Calculated properties

formula; space group; case; theory; remark; result
Sc7Si2Te2; Imm2, #44; -; DFT (r2SCAN); -; bulk modulus 77 GPa
Cu2Sn3; -; (0001) film, about 8 Å thick, with Ni for the outermost Cu; hybrid DFT (HSE06); doubtful: this k-mesh is coarse for a metal; E_vac − E_F 4.1 eV
La5Si4; P41212, #92; -; DFT (r2SCAN); -; density of states at the Fermi level 0.71 per eV per atom
SnGe2SiO8; Immm; -; TPSS; -; calculated E_gap 2.3 eV
HfTa2Pt2S10; C2/m; -1.5% biaxial strain in the (100) plane; rVV10; -; lowest q = 0 optical phonon frequency ν_opt (minus sign if imaginary) 47.54 cm⁻¹
Fe3Zn; Cmmm, #65; -; DFT (r2SCAN); -; "crystallographic density D_x 7.93 g/cm^3; formation energy ΔE_cp relative to the most competing phases 10 meV/atom; cohesion energy 3.87 eV per atom; DOS(E_F) 0.36 per eV per atom"
CaYV2O6; Pc; -; r²SCAN+U; -; elastic stiffness constant C46 0.5 GPa
Li2CeAcTe4; P2/m, #10; -; r²SCAN+rVV10; -; net magnetic moment μ 0.0 Bohr magnetons per atom